r2SCAN gives intermetallic La2RhGa2 (C2/m) an Im ε_inter at ħω = 3 eV of 12 and an Im ε_inter at ħω = 5 eV of 7.4.
r2SCAN gives a crystalline Cu3Ir/a-HfO2 gate stack (remark: a learned potential made the glass) a metal work function after separation from the dielectric of 5.116 eV and an unrelaxed work of separation of 1.279 J/m^2.
r2SCAN gives V_{P}^0 in ordered In0.75Al0.25P (P-43m) (P-rich) a formation enthalpy of 3.34 eV.
r2SCAN gives Cs3Ac(PO4)2 (P2_1/m) a hull distance of 0.0 meV per atom, an atomization energy per atom of 5.30 eV per atom, a density of 5.41 g/cm3 and an E_form (SOC) of -2.794 eV per atom.
r2SCAN+rVV10 predicts that the palladium tin phosphide PdSn4P2 (P2/m) has a main component Vzz of the EFG tensor at P of -1.05 ×10²¹ V/m² and a (Vxx − Vyy)/Vzz at the P site of 0.63.
r2SCAN+rVV10 gives the 121Sb Mössbauer resonance in ordered SbTe0.5S2.5 (Cmcm) a Sb isomer shift relative to InSb of -6.42 mm/s, an eQV_zz(Sb) of 8.26 mm/s, a main component Vzz of the EFG tensor at Sb of -18.8 ×10²¹ V/m² and a (Vxx − Vyy)/Vzz at the Sb site of 0.41.
r2SCAN gives La4AuIn3 (P4/mmm) a bulk modulus K of 53 GPa.
r2SCAN+rVV10 predicts that the sodium protactinium bromide NaPaBr6 (C2/m) has a hull distance of 0.0 meV per atom, an atomization energy per atom of 3.75 eV per atom, a density of 4.51 g/cm3 and an E_form (SOC) of -1.649 eV per atom.
r2SCAN with HSE06 band edges gives interstitial Cu in β-SrCN2 (R-3m) (remark: further charges may be stable) a ZPL for capture of a valence-band hole (initial charge state -1) of 3.37 eV, a relaxation energy E_rel (hole capture, initial charge -1) of 1.33 eV, an average vibrational quantum for hole capture by a center of charge -1 of 29 meV, a Huang–Rhys factor S (lower bound, hole capture, q = -1) of 46.7, a classical energy barrier for hole capture by multiphonon emission at charge -1 of 0.78 eV and a peak emission energy Eem for hole capture at charge -1 (if radiative) of 2.04 eV.
r2SCAN predicts that Ti6SiAs (Pm-3) has a density of 5.203 g/cm3, a mean NN distance of 2.546 Å, an a-axis length of 4.994 Å and an average nearest-neighbor distance at the 14-coordinate Ti site of 2.902 Å.
r2SCAN gives brownmillerite-type Ca2MnGaO5 (Ima2) a net magnetization of 0.44 μ_B/atom.
r2SCAN with HSE06 band edges predicts that Sn_{In} in double perovskite Sr2InTaO6 (in the growth that favours it most) (remark: further charges may be stable) has a defect formation energy at the valence band maximum (q = +1) of -3.47 eV and a defect formation energy at the valence band maximum (q = -1) of 5.93 eV.